Task: estimate the DFT-r2SCAN result for Ti5Si2Sb2 [Cmce].
Answer: unit cell volume (36 atoms) 629.3 Å³ and volume per atom 17.48 Å³

Q: What does DFT-r2SCAN give for CrTi₄S₈ [C2/m]?
A: The unit cell volume is 469.3 Å³, the number of atoms in the cell is 26 and the volume per atom is 18.05 Å³.

Q: What does DFT-r2SCAN give for Li₄PtAg₄Sn₃ [P3m1]?
A: The unit cell volume (12 atoms) is 207.6 Å³.

Q: What does AM05 give for SiGe₂ [P-3m1]?
A: The unit cell volume is 132.4 Å³ and the number of formula units Z is 2.

Q: What does WC give for Ga4Al2As3P3 [P3m1]?
A: The unit cell volume (Z = 1) is 260.8 Å³.

Task: estimate the DFT-r2SCAN result for TiTaPd₆ [P6₃/mmc].
Answer: unit cell volume 240.0 Å³, number of formula units Z 2 and volume per atom 15.00 Å³

Task: estimate the rigid-ion Morse (force field) result for MgZn₃O₄ [R-3m].
Answer: unit cell volume (hexagonal axes) 220.1 Å³ and number of formula units Z 3

Task: estimate the mBEEF result for ordered Mg₀.₇₅Hg₀.₂₅S₀.₅Se₀.₅ [Pmm2].
Answer: unit cell volume 201.0 Å³ and number of atoms in the cell 8